Crystal; Space group; Case; Theory; Result
Au2S; Pn-3m; electron carriers; r²SCAN + spin-orbit coupling; "peak thermoelectric power factor per relaxation time at 300 K 16 ×10¹⁰ W/(m K² s); peak thermoelectric power factor per relaxation time at 600 K 52 ×10¹⁰ W/(m K² s); peak thermoelectric power factor per relaxation time at 900 K 91 ×10¹⁰ W/(m K² s)"
Sr3SeS2; Immm; hole carriers; r²SCAN + spin-orbit coupling; "peak thermoelectric power factor per relaxation time at 300 K 6.7 ×10¹⁰ W/(m K² s); peak thermoelectric power factor per relaxation time at 600 K 24 ×10¹⁰ W/(m K² s); peak thermoelectric power factor per relaxation time at 900 K 44 ×10¹⁰ W/(m K² s)"
TaBiO4; Pnc2; electron carriers; HSE06 + spin-orbit coupling; "peak thermoelectric power factor per relaxation time at 300 K 15 ×10¹⁰ W/(m K² s); peak thermoelectric power factor per relaxation time at 600 K 28 ×10¹⁰ W/(m K² s); peak thermoelectric power factor per relaxation time at 900 K 35 ×10¹⁰ W/(m K² s)"
enargite-type Cu3PSe4; -; electron carriers; HSE06 + spin-orbit coupling; maximum power factor divided by relaxation time at 300 K with a Seebeck coefficient magnitude of at least 100 μV/K 7.4 ×10¹⁰ W/(m K² s)